Calculated properties

With r²SCAN, we obtain for HfOSe [P2<sub>1</sub>3] a frequency of the strongest IR mode of 470 cm⁻¹, a maximum IR mode intensity of 1669 km/mol, a total intensity of the IR-active modes of 2547 km/mol and a largest ω<sub>LO</sub> among the polar modes of 578 cm⁻¹. With r²SCAN+U, we obtain for Na<sub>2</sub>V<sub>3</sub>F<sub>8</sub> [C2/m] an electron band mass of 0.60 m_e. With r²SCAN+U+rVV10, we obtain for CsMnRhCl<sub>6</sub> [P312] a valence band edge splitting ΔE<sub>v</sub> between spin channels of 0.17 eV and an opposite-spin conduction band edge above the CBM of 0.00 eV. Calculations on Ta<sub>4</sub>SiTe<sub>4</sub> [Pbam] with r²SCAN+rVV10 yield a volume-normalised absorption cross-section of a small spherical particle in water over 400–700 nm of 11 μm²/μm³ and a volume-normalised absorption cross-section of a small spherical particle in water over 700–1350 nm of 2.8 μm²/μm³.